According to r²SCAN, Li3NbO4 (I-42m, No. 121) has a unit cell volume (Z = 2) of 181.1 Å³. At the r2SCAN+rVV10 level, Pb9(ClO4)2F16 (R-3, No. 148) shows a unit cell volume (hexagonal axes) of 1710 Å³ and a number of atoms in the cell of 105. At the PET-MAD-S 1.6+D3(BJ) (machine-learned potential) level, AgC2N3 (Cmcm, No. 63) shows a unit cell volume of 326.1 Å³ and a number of formula units Z of 4. According to r²SCAN, monoclinic Nb6C5 (C2/m, No. 12) has a unit cell volume of 267.5 Å³ and a number of atoms in the cell of 22. According to r2SCAN+rVV10, Bi2Se3 (C2/m) has a unit cell volume (20 atoms) of 595.4 Å³ and a volume per atom of 29.77 Å³. According to GGA-PBEsol, hexagonal Gd2O3 has a unit cell volume (5 atoms) of 69.37 Å³ and a volume per atom of 13.87 Å³. At the GGA-PBEsol level, zinc-blende SiGe (F-43m, No. 216) shows a unit cell volume of 169.8 Å³ and a number of atoms in the cell of 8. At the GGA-PBEsol level, Ti2Fe (Cmcm) shows a unit cell volume of 164.2 Å³ and a number of formula units Z of 4. According to r2SCAN+rVV10, LiCuThI6 (R3) has a unit cell volume (hexagonal axes, 27 atoms) of 999.3 Å³. At the r²SCAN level, LaAg3AlTa3O12 (R-3c, No. 167) shows a unit cell volume (hexagonal axes, Z = 6) of 1439 Å³ and a volume per atom of 11.99 Å³. At the r2SCAN+D3(BJ)-ATM level, Sc2InN3 (C2/m, No. 12) shows a unit cell volume (24 atoms) of 281.3 Å³. At the r2SCAN+rVV10 level, TlTb5Te4 (I4/m, No. 87) shows a unit cell volume (20 atoms) of 583.8 Å³ and a volume per atom of 29.19 Å³. At the PET-OMAD-S (machine-learned potential) level, Ga2PSb (P3m1, No. 156) shows a unit cell volume of 96.27 Å³, a number of formula units Z of 1 and a volume per atom of 24.07 Å³. According to r²SCAN, TiRu2Si2 (I4/mmm) has a unit cell volume (10 atoms) of 137.8 Å³. At the r2SCAN+SOC level, Ca2PdIn (P4/mmm, No. 123) shows a unit cell volume (Z = 1) of 98.99 Å³ and a volume per atom of 24.75 Å³. At the HSE06+D3 level, LiBiO2 (P4/nmm) shows a unit cell volume (Z = 2) of 110.7 Å³. According to SevenNet-l3i5 (machine-learned potential), CdMnO2 (R-3m, No. 166) has a unit cell volume (hexagonal axes) of 150.1 Å³ and a number of atoms in the cell of 12. At the LDA level, Pb2CGe (P3m1) shows a unit cell volume (Z = 1) of 97.48 Å³. According to PBEsol+U, MgCu2SiS4 (I-42m, No. 121) has a unit cell volume of 298.8 Å³ and a number of formula units Z of 2. According to r²SCAN, Ca2Ir9B6 (R-3m) has a unit cell volume (hexagonal axes) of 704.8 Å³, a number of atoms in the cell of 51 and a volume per atom of 13.82 Å³. According to r²SCAN, Rb2BaOsO6 (R-3) has a unit cell volume (hexagonal axes, Z = 3) of 528.6 Å³ and a volume per atom of 17.62 Å³. According to r²SCAN, Ba3RhAs3 (Cmcm, No. 63) has a unit cell volume of 852.0 Å³ and a number of atoms in the cell of 28. According to r2SCAN+D3(BJ), Pd3NiSe8 (C2/m) has a unit cell volume of 463.7 Å³, a number of atoms in the cell of 24 and a volume per atom of 19.32 Å³. At the r²SCAN level, TiSiC2 (P63mc, No. 186) shows a unit cell volume (8 atoms) of 93.94 Å³ and a volume per atom of 11.74 Å³. According to MACE-MPA-0 (machine-learned potential), Hf3Co6AlIn2 (Immm) has a unit cell volume (24 atoms) of 349.5 Å³. At the r²SCAN level, RbCuH2 (C2/c) shows a unit cell volume (16 atoms) of 278.6 Å³. According to r²SCAN, cubic perovskite KBiO3 has a unit cell volume of 74.10 Å³ and a number of atoms in the cell of 5. According to r2SCAN+D3(BJ), WSSe (P-6m2) has a unit cell volume (Z = 2) of 115.2 Å³. According to r²SCAN, Y2Pd3PtSi4 (P-4m2) has a unit cell volume (Z = 1) of 170.7 Å³. According to r2SCAN+rVV10, Y2O2Se (P-3m1) has a unit cell volume of 85.72 Å³, a number of formula units Z of 1 and a volume per atom of 17.14 Å³. According to r2SCAN+rVV10, CsNi25Sn5Te10 (P4/m, No. 83) has a unit cell volume of 840.9 Å³, a number of formula units Z of 1 and a volume per atom of 20.51 Å³. According to r²SCAN, MgCdO2 (Pmmn, No. 59) has a unit cell volume (8 atoms) of 90.45 Å³.